[r2SCAN+U] Ba2FeSbO6 [Fm-3m]: root-mean-square displacement of Ba along one axis at 0 K = 0.034 Å, root-mean-square displacement of Fe along one axis at 0 K = 0.039 Å, root-mean-square displacement of Sb along one axis at 0 K = 0.027 Å, root-mean-square displacement of O along one axis at 0 K = 0.057 Å
[r2SCAN+rVV10] ordered MoS0.5SeTe0.5 [Pmn21]: a = 3.325 Å, cell parameter along the b axis = 13.34 Å, lattice parameter c = 5.741 Å